Calculated properties

BaH$_{12}$IrReY$_2$ (#160) by DFT-HSE06 → calculated minimum direct energy gap 2.24 eV
RbKCuF₆ (#149) by DFT-HSE06 → calculated minimum direct energy gap 2.06 eV
IrSbTh (#216) by DFT-HSE06 → calculated minimum direct energy gap 1.14 eV, calculated E$_{gap}$ with SO coupling 1.00 eV, calculated E$_g$^dir (with SOC) 1.00 eV
LaLiS$_3$Sr (#62) by DFT-HSE06 → calculated minimum direct energy gap 2.81 eV, calculated E$_{gap}$ with SO coupling 2.79 eV
Fe$_3$Mg$_3$O$_{16}$P$_4$ (#1) by DFT-HSE06 → calculated minimum direct energy gap 3.95 eV
C$_{15}$H$_9$Br$_2$NO$_3$ (#2) by DFT-HSE06 → calculated minimum direct energy gap 2.54 eV, calculated E$_{gap}$ with SO coupling 2.49 eV
GdCuO2 (R-3m) by DFT-HSE06 → calculated minimum direct energy gap 3.99 eV
O$_3$Ta$_2$ (#148) by DFT-HSE06 → calculated minimum direct energy gap 1.05 eV
Br$_6$CsMnPm (#149) by DFT-HSE06 (remark: 4f levels left out) → calculated minimum direct energy gap 4.68 eV
Ag2TeSe2S (Cc) by DFT-HSE06 → calculated minimum direct energy gap 1.29 eV, calculated E$_{gap}$ with SO coupling 1.25 eV, calculated E$_g$^dir (with SOC) 1.25 eV
Mo$_2$O$_6$Sc (#4) by r²SCAN+U → calculated minimum direct energy gap 1.11 eV, calculated E$_{gap}$ with SO coupling 0.92 eV
Ga$_2$Na$_2$Se$_3$Te (#5) by r²SCAN+rVV10 → calculated minimum direct energy gap 2.28 eV, calculated E$_{gap}$ with SO coupling 2.21 eV
C13H10Cl2N2PdS (P-1) by r²SCAN+rVV10 → calculated minimum direct energy gap 1.62 eV
C5H8O3S (P-1) by DFT-HSE06 → calculated minimum direct energy gap 5.55 eV, calculated E$_{gap}$ with SO coupling 5.48 eV
Mo$_4$Se$_8$Si (#216) by r²SCAN+rVV10 → calculated minimum direct energy gap 0.95 eV
Ba$_5$OSb$_3$ (#140) by DFT-HSE06 → calculated minimum direct energy gap 0.57 eV, calculated E$_{gap}$ with SO coupling 0.51 eV